{"compound": "TiMo2 intermetallic", "space_group": "Fmmm, no. 69", "method": "PET-OMat-S (machine-learned potential)", "volume of the unit cell [Å³]": 191.0, "number of formula units Z": 4}
{"compound": "BaHgO2 (barium mercury oxide)", "space_group": "R-3m, no. 166", "method": "PBE", "unit cell volume (hexagonal axes) [Å³]": 305.2, "number of formula units Z": 3}
{"compound": "orthorhombic ZnSiN2", "space_group": "Pna21", "method": "r2SCAN", "unit cell volume (Z = 4) [Å³]": 164.5}
{"compound": "CrFe3Sb4 (chromium iron antimonide)", "space_group": "P-3m1, no. 164", "method": "MACE-MPA-0 (machine-learned potential)", "volume of the conventional unit cell [Å³]": 146.6, "number of atoms in the cell": 8}
{"compound": "Nb3Ni", "space_group": "Pm-3n", "method": "r2SCAN", "volume of the unit cell (Z = 2) [Å³]": 130.1, "volume per atom [Å³]": 16.26}
{"compound": "CsGaSCl2", "space_group": "Immm, no. 71", "method": "r2SCAN", "volume of the unit cell [Å³]": 676.0, "number of atoms in the cell": 20}
{"compound": "Ba3Zn3N4", "space_group": "C2/m", "method": "r2SCAN", "unit cell volume [Å³]": 475.2, "number of formula units Z": 2}
{"compound": "Hf2VMoGa2", "space_group": "P-4m2", "method": "TM", "conventional cell volume (6 atoms) [Å³]": 100.7}